Computed values

Experimentally, AlPO4 (berlinite, P3121) has a bulk modulus of 29.3 GPa (single crystal, 298 K, adiabatic).
Q: What does r²SCAN give for monoclinic aluminium orthophosphate (C2/m)?
A: The K_0 is 189 GPa.

Task: estimate the r²SCAN result for monoclinic Ru₃Zr₂Si₄ (C2/c).
Answer: K_0 207 GPa